DFT results

Q: What does r2SCAN give for Sc9B6N4H4 (P3m1, No. 156)?
A: The unit cell volume is 233.9 Å³ and the number of atoms in the cell is 23.

Q: What does PBE give for FeMo2B (Cmcm, No. 63)?
A: The unit cell volume (16 atoms) is 190.6 Å³ and the volume per atom is 11.91 Å³.

Task: estimate the r2SCAN result for CdCa4Se5 (R3m, No. 160).
Answer: unit cell volume (hexagonal axes) 1017 Å³ and number of formula units Z 3

Q: What does PBEsol give for In3PAsSb (Imm2)?
A: The unit cell volume is 351.2 Å³ and the number of atoms in the cell is 12.

Q: What does PBEsol give for Ga2ZnPt3 (P4/mmm, No. 123)?
A: The unit cell volume (6 atoms) is 86.71 Å³.

Task: estimate the HSEsol result for Zr2Nb2Cr6CoNi (P2/m).
Answer: unit cell volume 161.5 Å³ and number of formula units Z 1

Q: What does r2SCAN give for Mo3Sb (Pm-3n, No. 223)?
A: The unit cell volume (Z = 2) is 131.9 Å³.

Q: What does PBEsol give for Cs3CrO8 (I-42m)?
A: The unit cell volume is 423.8 Å³, the number of atoms in the cell is 24 and the volume per atom is 17.66 Å³.

Q: What does r2SCAN give for CuV2 (P21/m, No. 11)?
A: The unit cell volume (Z = 2) is 76.68 Å³.

Q: What does r2SCAN give for GaAgHf (P-6m2, No. 187)?
A: The unit cell volume (Z = 1) is 53.47 Å³ and the volume per atom is 17.82 Å³.

Q: What does MACE-MPA-0+D3(BJ) (machine-learned potential) give for β-InSe (P63/mmc)?
A: The unit cell volume (8 atoms) is 242.8 Å³.

Task: estimate the rev-vdW-DF2 result for Ce6Ge3Br4Cl2 (C2/m, No. 12).
Answer: unit cell volume 900.3 Å³, number of formula units Z 2 and volume per atom 30.01 Å³